First-principles data

| Formula | Symmetry | experimental value | Functional | Result |
|---|---|---|---|---|
| Fe2RhPt | I4/mmm | - | r²SCAN with spin–orbit coupling | magnetic anisotropy energy density -5.08 MJ/m³; magnetic anisotropy ΔE -0.86 meV per magnetic atom |
| Ni-Pd-Cu compound Ni2PdCu | P4/mmm, no. 123 | - | r²SCAN with spin–orbit coupling | magnetic anisotropy energy density -0.95 MJ/m³; magnetic anisotropy ΔE -0.14 meV per magnetic atom; μ₀M_spin 0.40 T |
| MnSbTe | P3m1, no. 156 | - | r²SCAN with spin–orbit coupling | magnetic anisotropy energy density 2.35 MJ/m³; magnetic anisotropy ΔE 1.1 meV per magnetic atom |
| Nb-V-Pd compound NbVPd2 | P4/mmm, no. 123 | - | r²SCAN with spin–orbit coupling | magnetic anisotropy energy density 0.31 MJ/m³; magnetic anisotropy ΔE 0.12 meV per magnetic atom |
| Fe-Co-Ir compound FeCoIr | I4mm, no. 107 | - | r²SCAN with spin–orbit coupling | magnetic anisotropy energy density 10.6 MJ/m³; magnetic anisotropy ΔE 1.3 meV per magnetic atom; magnetocrystalline anisotropy field μ₀H_A 15 T; dimensionless magnetic hardness (κ) 2.01; upper bound on (BH)_max 658 kJ/m³; μ₀M_spin 1.82 T |
| V-W-Mn compound V4WMn5 | P4/mmm, no. 123 | - | r²SCAN with spin–orbit coupling | magnetic anisotropy energy density -1.04 MJ/m³; magnetic anisotropy ΔE -0.095 meV per magnetic atom; μ₀M_spin 0.21 T |
| Ta-Fe-Rh compound Ta2FeRh | P4/mmm, no. 123 | - | r²SCAN with spin–orbit coupling | magnetic anisotropy energy density 3.82 MJ/m³; magnetic anisotropy ΔE 1.4 meV per magnetic atom |
| Co-Pt compound CoPt | P4/nmm, no. 129 | CoPt (L1_0, P4/mmm): magnetic anisotropy constant = 4.9 MJ/m³ (K1), saturation magnetisation = 1.01 T | r²SCAN with spin–orbit coupling | magnetic anisotropy energy density -6.55 MJ/m³; magnetic anisotropy ΔE -1.1 meV per magnetic atom; μ₀M_spin 1.03 T |
| titanium vanadium gold carbide Ti2VAuC | P4/mmm, no. 123 | - | r²SCAN with spin–orbit coupling | magnetic anisotropy energy density 0.36 MJ/m³; magnetic anisotropy ΔE 0.16 meV per magnetic atom |
| V5Se4S4 | C2/m, no. 12 | - | r²SCAN with spin–orbit coupling | magnetic anisotropy energy density 0.082 MJ/m³; μ₀M_spin 0.43 T |
| MnFe3Si8 | P4/mmm | - | r²SCAN with spin–orbit coupling | magnetic anisotropy energy density -0.12 MJ/m³; magnetic anisotropy ΔE -0.12 meV per magnetic atom; μ₀M_spin 0.10 T |
| iron cobalt nickel nitride Fe2CoNiN | P4/mmm, no. 123 | - | r²SCAN with spin–orbit coupling | magnetic anisotropy energy density 0.039 MJ/m³; magnetic anisotropy ΔE 0.0042 meV per magnetic atom; μ₀M_spin 1.71 T |